NiCu8 (space group I4/mmm) by MEAM (force field) → cell volume V (Z = 2) 210.5 Å³
Pb2ScTaO6 (space group Amm2) by LDA+U → cell volume V 264.2 Å³, number of formula units Z 2, volume per atom 13.21 Å³
KPa2As3 (space group P-3m1) by DFT (PBE) → cell volume V 167.9 Å³, number of atoms in the cell 6
Sn6PbSi3 (space group R3m) by DFT (PBEsol) → cell volume V (hexagonal axes) 916.9 Å³, number of formula units Z 3
HfTaSi2 (space group Pmmm) by PET-MAD-S 1.6 (machine-learned potential) → cell volume V (Z = 1) 66.09 Å³, volume per atom 16.52 Å³
SrTl (space group Pm-3m) by PET-OMAD-S (machine-learned potential) → cell volume V 65.34 Å³, number of formula units Z 1
NaNiRuO4 (space group P-1) by r²SCAN+U → cell volume V (14 atoms) 171.5 Å³
langbeinite-type dithallium dicadmium sulfate by MS2 → cell volume V 1124 Å³, number of formula units Z 4
AuCuGa2O4 (space group P-6m2) by DFT (PBEsol) → cell volume V (8 atoms) 91.43 Å³, volume per atom 11.43 Å³
δ′-niobium mononitride (space group P6_3/mmc) by PET-OMAD-S (machine-learned potential) → cell volume V (4 atoms) 41.81 Å³
Sr2Pt3AlSi4 (space group P-4m2) by r2SCAN meta-GGA → cell volume V 184.7 Å³, number of formula units Z 1
oxygen difluoride (space group Imm2) by rev-vdW-DF2 → cell volume V (Z = 2) 95.10 Å³, volume per atom 15.85 Å³
aluminium (space group Im-3m) by DFT (PBEsol) → cell volume V (2 atoms) 33.18 Å³
CdAlPS (space group Pmm2) by r²SCANh → cell volume V 270.5 Å³, number of atoms in the cell 12
AgZn (space group R-3m) by DFT-LDA → cell volume V (hexagonal axes) 89.02 Å³, number of formula units Z 3, volume per atom 14.84 Å³
L12 Ni3Pt (space group Pm-3m) by DFT (PBE) → cell volume V (4 atoms) 49.33 Å³, volume per atom 12.33 Å³